Within EAM (force field), Al3Pb (Pm-3m) (remark: doubtful: the cell and its end members may not have kept one structure) is found to have an energy of mixing from Pb and Al in the Fm-3m structure of 225.1 meV/atom.